r²SCAN run on tetragonal CrSnSeF2 [No. 123], 119Sn Mössbauer spectrum finished: tin isomer shift referenced to SnO2 or CaSnO3 = 3.81 mm/s, Sn Mössbauer ΔE_Q = -1.80 mm/s, principal EFG component V_zz at the Sn site = 21.7 ×10²¹ V/m², EFG asymmetry (Sn) = 0.00
r²SCAN run on tetragonal Ce2SnO2 [No. 139], 119Sn Mössbauer spectrum finished: tin isomer shift referenced to SnO2 or CaSnO3 = 2.16 mm/s, Sn Mössbauer ΔE_Q = 2.06 mm/s, principal EFG component V_zz at the Sn site = -24.8 ×10²¹ V/m², EFG asymmetry (Sn) = 0.00
r²SCAN run on tetragonal MgRhSn [No. 129], 119Sn Mössbauer spectrum finished: tin isomer shift referenced to SnO2 or CaSnO3 = 1.82 mm/s, Sn Mössbauer ΔE_Q = 0.73 mm/s, principal EFG component V_zz at the Sn site = -8.81 ×10²¹ V/m², EFG asymmetry (Sn) = 0.00